- GaCuMn (P63/mmc, #194): r2SCAN meta-GGA volume of the unit cell (6 atoms) 82.56 Å³
- CuCo2O4 (P21/c): r2SCAN+U unit cell volume (Z = 4) 253.7 Å³, volume per atom 9.060 Å³
- AlB2-type YB2: r2SCAN meta-GGA cell volume V (Z = 1) 36.44 Å³
- BaCs2O2 (P-1, #2): MACE-MPA-0 (machine-learned potential) conventional cell volume 649.4 Å³, number of atoms in the cell 20
- TaPt3 (Pmmn): EAM (force field) volume of the conventional unit cell 128.6 Å³, number of formula units Z 2
- Hf2Ti2CN3 (Pmm2): MACE-MPA-0 (machine-learned potential) volume of the conventional unit cell (Z = 1) 86.54 Å³, volume per atom 10.82 Å³
- InRh2NbTa (Cmcm, #63): optPBE-vdW unit-cell volume 347.9 Å³, number of atoms in the cell 20
- La2Al2Ge3 (C2/m): r2SCAN+rVV10 cell volume 661.6 Å³, number of atoms in the cell 28, volume per atom 23.63 Å³
- Ag2BaS2 (P-3m1, #164): HSEsol volume of the unit cell 115.8 Å³, number of atoms in the cell 5
- PdTa2 (I4/mcm, #140): DFT (PBEsol) unit cell volume (12 atoms) 203.9 Å³, volume per atom 16.99 Å³
- InN (P63/mmc): rSCAN cell volume V (Z = 2) 51.87 Å³
- WVO4 (Cmmm, #65): r2SCAN+U cell volume V 261.8 Å³, number of atoms in the cell 24, volume per atom 10.91 Å³